{"compound": "InAl4Sb2As3", "space_group": "I-4m2", "method": "r²SCAN", "volume of the unit cell [Å³]": 529.9, "number of atoms in the cell": 20}